r2SCAN + SOC gives Ba2Lu2O5 (Ima2) a r2SCAN gap with SOC of 2.50 eV.

r2SCAN + SOC predicts that NaS₄ScSi (P2₁/m) has a r2SCAN gap with SOC of 2.21 eV.

r2SCAN + SOC predicts that CuInZrS3 (P21/m) has a r2SCAN gap with SOC of 0.64 eV.